First-principles data

DFT-LDA gives BaAg2Al intermetallic (space group R-3m, No. 166) an E_form of -0.28 eV per atom.
r2SCAN+rVV10 predicts that Y4CoAt5 (space group C2/m, No. 12) has an E_form of -0.99 eV per atom.